formula	space group	functional	ρ(300 K) [micro-ohm cm]
PdAs2	Pa-3	r2SCAN	25.0